monoclinic ordered Sn$_{1.5}$Ge$_{1.5}$N$_{4}$ (C2), +0.5% strain applied along the [100] axis
functional: RPBE
theoretical lowest direct bandgap: 0.735 eV

trigonal silver platinum selenide (AgPt$_{2}$Se$_{3}$) (P$\bar{3}$m1)
functional: r²SCAN+rVV10
effective mass of electrons: 0.18 m_e

tetragonal ordered Ga$_{0.5}$Al$_{0.5}$P (P$\bar{4}$m2)
functional: r²SCAN
hole conductivity effective mass (directional harmonic mean): 0.296 m_e

WS$_{2}$ doped to 10^20.52 cm⁻³ with niobium and grown at 1100 °C with the anion chemical potential a fraction 0.78 of the way from the anion-poor to the anion-rich limit
functional: r²SCAN
log10 of the free hole concentration p in cm⁻³: 20.52
dopant chemical potential relative to saturation: -0.254 eV

hexagonal Zr$_{2}$BCl (P6$_{3}$/mmc)
functional: GGA-PBEsol
ρ$_{calc}$: 5.78 g/cm³
total DOS at the Fermi energy: 0.23 per eV per atom

TiMo2B4 (Immm)
functional: GGA-PBEsol
ω$_{ln}$: 36.2 meV
clean-limit London penetration depth: 40 nm
coherence length ξ of the defect-free superconductor: 740 nm
superconducting gap anisotropy on the Fermi surface: 78 %
λ$_{ep}$⟨(ħω)²⟩: 906 meV²
thermodynamic critical field H$_{c}$ at 0 K: 9 mT

Cs2MnF4 (I4/mmm)
functional: r²SCAN+rVV10
maximum local moment m$_{max}$: 4.18 Bohr magnetons
spontaneous magnetization: 0.00 T
energy of the lowest non-ferromagnetic order relative to the ferromagnetic state: -30 meV per magnetic atom

CdHgZnTe3 (Imm2), +3% biaxial strain in the (001) plane
functional: GGA-PBEsol
E(ε) − E(0): 7.721 meV atom⁻¹
avg. in-plane stress (+ = tension): 1.289 GPa